When CoNi [Imma, no. 74] is calculated with EAM (force field), the cell volume V is 188.8 Å³ and the number of formula units Z is 8.
We ran r²SCAN+rVV10 on Sn2MoO7 [P2_1, no. 4] and found that its cell volume V (80 atoms) is 961.6 Å³.